With r²SCAN+U, we obtain for orthorhombic Ca$_{5}$O$_{12}$V$_{3}$ (Pnma) a d(log moment)/d(log volume) of 0.13 and a hydrostatic bulk modulus of 51.9 GPa. Calculations on monoclinic Co$_{2}$O$_{9}$Sr$_{3}$Ti (C2) with r²SCAN+U yield a d(log moment)/d(log volume) of 0.26 and a hydrostatic bulk modulus of 134 GPa. With DFT-r2SCAN, we obtain for tetragonal CoMo$_{4}$Ta$_{5}$ (P4/mmm) a d(log moment)/d(log volume) of 1.44. With DFT-r2SCAN, we obtain for TiIrSn (F-43m) a d(log moment)/d(log volume) of 0.92 and a hydrostatic bulk modulus of 157 GPa. With DFT-r2SCAN, we obtain for FeRh2Ir (I4/mmm) a d(log moment)/d(log volume) of 0.69 and a hydrostatic bulk modulus of 266 GPa.